DFT results

We ran LDA+SOC on GeMgO$_{6}$Sc$_{2}$ in P$\bar{3}$m1 (+1.6% isotropic strain within the (0001) plane) and found that its strain energy is 3.529 meV/atom and its mean in-plane stress σ$_{∥}$ (positive = tensile) is 3.138 GPa.

When NiAs-type CuSn (-2.4% isotropic strain within the (10$\bar{1}$0) plane) is calculated with PET-OMAD-S (machine-learned potential), the strain energy is 8.544 meV/atom and the mean in-plane stress σ$_{∥}$ (positive = tensile) is -3.248 GPa.

We ran DFT (LDA) on 1T-PtS$_{2}$ (+2% isotropic strain within the (10$\bar{1}$0) plane) and found that its strain energy is 5.828 meV/atom and its mean in-plane stress σ$_{∥}$ (positive = tensile) is 2.723 GPa.

When RuGa2 in Fddd (+2% biaxial strain in the (100) plane, other dimensions held) is calculated with DFT (PBEsol), the strain energy is 14.58 meV/atom and the mean in-plane stress σ$_{∥}$ (positive = tensile) is 7.974 GPa.